r2SCAN meta-GGA gives Pt3CoFe2 (Cmmm) a m(Co) of 2.17 Bohr magnetons.
r²SCAN+rVV10 with HSE06 band edges gives a substitutional Sb impurity at the Se site (SbSe) in barium triselenide (P-42_1m) (2c site at fractional coordinates (0, 0.5, 0.17), growth optimized for forming this defect) a midgap formation energy of 1.15 eV.
TASK predicts that InSiTe3 (P-31m) has a calculated width of the largest electronic gap close to EF of 1.020 eV and a calculated energy of the lowest unoccupied state relative to the highest occupied state of 1.020 eV.
r²SCAN+rVV10 gives Bi2SiS5 (P212121) a density of 4.83 g/cc, an energy relative to the most stable decomposition products of 54 meV per atom and a cohesive energy of 3.67 eV atom⁻¹.
r²SCAN+U gives HfCu6O8 (Fm-3m) a volume of 12.9 Å^3/atom.
DFT (PBEsol) predicts that NbRuIrCo (Pmmm) (at 6 GPa) has a softest optical mode frequency at q = 0 (negative if unstable) of 152.2 1/cm.
r2SCAN meta-GGA predicts that HfCoRuGa (F-43m) has a Fermi-level DOS projected onto Hf 5d orbitals (per eV per Hf atom) of 0.038, a Fermi-level DOS projected onto Co 3d orbitals (per eV per Co atom) of 0.15, a Fermi-level DOS projected onto Ru 4d orbitals (per eV per Ru atom) of 0.095, a Fermi-level DOS projected onto Ga 4s orbitals (per eV per Ga atom) of 0.00 and a Fermi-level DOS projected onto Ga 4p orbitals (per eV per Ga atom) of 0.015.
PET-OMAD-S (machine-learned potential) gives Zr4HfInN4 (Cm) an E_form of -1.06 eV atom⁻¹.
r²SCAN+U predicts that Cu3GaF8 (P21) has a formation energy relative to the convex hull of 67 meV per atom and a density of 4.77 g/cc.
r2SCAN meta-GGA gives Y2HfInN (P4/mmm) a L* (CIELAB colour) of 78, a CIE a* of -1, a color parameter b* of 1 and a chroma C* of 2.
HSE06 hybrid DFT gives BiInCo2Nb2 (I-42d) a calculated energy gap of 1.06 eV.
r2SCAN meta-GGA predicts that PdZrF6 (P-31c) has a zz component of the Zr electric-field-gradient tensor in its principal axis system of -2.34 ×10²¹ V/m², an electric field gradient asymmetry η at the zirconium nucleus of 0.02, an absolute value of the nuclear quadrupole coupling constant of zirconium of 9.97 MHz, a highest zero-field quadrupole resonance frequency of the Zr nuclei of 2.99 MHz, a zz component of the F electric-field-gradient tensor in its principal axis system of 8.02 ×10²¹ V/m² and an electric field gradient asymmetry η at the fluorine nucleus of 0.16.
r²SCAN+U gives VBiO3F (P2_1/c) a bulk-to-shear modulus ratio of 1.69, a speed of longitudinal sound waves of 4.17 km s⁻¹, a transverse speed of sound of 2.40 km s⁻¹, a vm of 2.66 km s⁻¹, a Debye temperature (ΘD) of 331 K and a theoretical minimum κL of 0.87 W/m-K.
r2SCAN meta-GGA predicts that Mg6SiO8 (Fm-3m) has a dimensionless Fröhlich coupling strength for electrons of 1.74, an Eb (electron polaron) of 165 meV, an electron-polaron mass m_pol of 0.55 m_e, a hole Fröhlich parameter αh of 6.80 and a ⟨ħω_LO⟩ of 93 meV.
r²SCAN shifted to the HSE06 gap with spin–orbit coupling gives PbCsSeF (R-3m) a refractive index n (λ → ∞) of 2.48, an ε_inf of 6.16, a n(589 nm) of 2.62, a Δn(λ → ∞) of 0.463, an optical anisotropy Δn (589 nm) of 0.429 and an optical absorption edge at 1 μm⁻¹ (direct transitions only) of 1.80 eV.
r²SCAN+U+rVV10 predicts that TaCo2SbO6 (P-3) has an elastic shear modulus of 37 GPa and a Young's modulus of 92 GPa.